DFT results

r2SCAN predicts that hexagonal TiMnNi₂Ga₂ (space group P6₃/mmc) has a net magnetic moment per f.u. of 2.5 Bohr magnetons.
r2SCAN+rVV10 predicts that tetragonal K₃SrTeBr₃ (space group P4/mmm) has a net magnetic moment per f.u. of 0.00 Bohr magnetons.
r2SCAN gives orthorhombic HoErLuYO₆ (space group Ibca) (remark: 4f moments left out) a net magnetic moment per f.u. of 0.00 Bohr magnetons.
r2SCAN gives rhombohedral ErCuOS (space group R-3m) (remark: 4f moments left out) a net magnetic moment per f.u. of 0.00 Bohr magnetons.
MS0 predicts that tetragonal CoPd₇Si₂ (space group I4/mmm) (remark: another spin order may be lower) has a net magnetic moment per f.u. of 2.72 Bohr magnetons.
r2SCAN+rVV10 gives monoclinic Bi₂IrO₇ (space group C2/m) a net magnetic moment per f.u. of 0.00 Bohr magnetons.
PBE gives cubic MnPtNiIn (space group F-43m) a net magnetic moment per f.u. of 4.22 Bohr magnetons.
r2SCAN predicts that tetragonal Ba₄SrO₄ (space group I4mm) has a net magnetic moment per f.u. of 0.00 Bohr magnetons.
r2SCAN+rVV10 gives monoclinic LiFeScS₃ (space group C2/m) a net magnetic moment per f.u. of 0.00 Bohr magnetons.
PBEsol+SOC predicts that cubic Mn₄RhPt (space group F-43m) (remark: not the ground state) has a net magnetic moment per f.u. of 4.50 Bohr magnetons.
r2SCAN predicts that hexagonal MnV₂S₃ (space group P6₃/mcm) has a net magnetic moment per f.u. of 0.00 Bohr magnetons.
PW91 gives rhombohedral Fe₂Co₃Pd₃ (space group R-3m) (remark: another spin order may be lower) a net magnetic moment per f.u. of 12.11 Bohr magnetons.